Simulation summary

LaMn2SiN (space group Cmcm), (100) surface, 7.6 Å film by DFT (r2SCAN) (remark: not the ground state) → magnetic moment 0.89 μB per atom
trigonal SrGaGeH (space group P3m1) by DFT (r2SCAN) → largest longitudinal e 0.20 C/m², largest longitudinal d 1.8 pC/N, largest shear d 4.7 pC/N, size of hydrostatic d 2.3 pC/N, largest longitudinal g 10.2 mV m/N, largest thickness coupling k2 0.2 %